## Fm-3m Cu(111) on P-62m NaO(10-10), fit 2
r²SCAN+rVV10 results
remark: this method failed a lab check: work of separation
separation work: 1.06 J m⁻²

## trigonal BaOSeZn [P3m1]
r2SCAN meta-GGA results
rms displacement of Se along c at 298 K: 0.118 Å
root mean square atomic displacement (Se, ⊥ c, 298 K): 0.099 Å

## rhombohedral Ba$_{3}$O$_{6}$PtZn [R$\bar{3}$c], Zn antisite on the Ba site, in the growth regime where the defect forms most readily
r²SCAN with HSE06 band edges results
remark: further charges may be stable
formation energy for E$_{F}$ in the middle of the band gap: 1.71 eV

## orthorhombic PbSiSn [Imm2]
GGA-PBEsol results
lowest q = 0 optical phonon frequency ν$_{opt}$ (minus sign if imaginary): 14.57 cm⁻¹